Simulation summary

| Formula | Symmetry | Case | Functional | Remark | Highest zone-center phonon frequency [cm-1] |
|---|---|---|---|---|---|
| BaGe | Cmcm | - | PET-OMAD-S (machine-learned potential) | without LO-TO splitting | 185 |
| B2 MgY | Pm-3m, no. 221 | uniaxially strained by +2.4% along [110], zero transverse strain | PBEsol | without LO-TO splitting | 230 |
| orthorhombic BF6Lu | Pnma, no. 62 | - | r²SCAN | without LO-TO splitting | 1153 |
| B2AsSb | P-4m2 | - | PBEsol | without LO-TO splitting | 673 |